Crystal & Space group & Method & Result \\
\hline
monoclinic Ni3MgCaO8 & No. 8 & SevenNet-0 (machine-learned potential) & unit cell volume (Z = 2) 281.5 Å³ \\
monoclinic Fe2BaO4 & No. 5 & DFT (PBE) & volume of the conventional unit cell (Z = 4) 460.9 Å³ \\